Calculated properties

Hf2NiAl3 [P63/mmc, #194] by r²SCAN -> unit-cell volume 193.1 Å³, number of atoms in the cell 12
PrNiH3 [Cmcm, #63] by r²SCAN -> unit-cell volume (Z = 4) 213.2 Å³